Simulation summary

Within r2SCAN with spin–orbit coupling, hole-type charge carriers in BaCaZnSb2 [Cmc21] (remark: The undoped crystal's own electrons and holes change the coefficient by 10 μV/K or more up to 10¹⁸ per cm³ at 300 K, up to 10¹⁹ at 600 K and up to 10¹⁹ at 900 K, and the second set's often at heavier doping and lower temperature too. Those values, of which some even have their sign reversed, hang on the gap, and on giving electrons and holes the same relaxation time. r2SCAN usually makes a gap too narrow. HSE06 gives these bands a gap of 0.36 eV) is found to have a maximum power factor per unit relaxation time (PF/τ) at room temperature of 3.8 ×10¹⁰ W/(m K² s), a maximum power factor per unit relaxation time (PF/τ) at 600 K of 12 ×10¹⁰ W/(m K² s) and a maximum power factor per unit relaxation time (PF/τ) at 900 K of 21 ×10¹⁰ W/(m K² s).
Ba2BiFeO5 [Cmc21] was studied in r2SCAN+U, where its Bader volume averaged over Ba sites equals 23.9 Å3, its Bader volume averaged over Bi sites equals 19.9 Å3, its Bader volume averaged over Fe sites equals 10.2 Å3 and its Bader volume averaged over O sites equals 15.9 Å3.
Within a dielectric-dependent hybrid with spin–orbit coupling, the CaHfO3/BiAl0.5Y0.5O3 heterojunction, coherently strained to (001)-oriented CaHfO3 is found to have a VBO (first layer − the second layer) of -0.982 eV, a calculated band gap of the first layer of 6.698 eV and a calculated band gap of the second layer of 3.587 eV.
Within hybrid DFT (HSE06), ordered Rb0.5Li0.5Br [Immm] (-0.75% strain applied along the [100] axis) is found to have a calculated minimum direct band gap of 5.456 eV.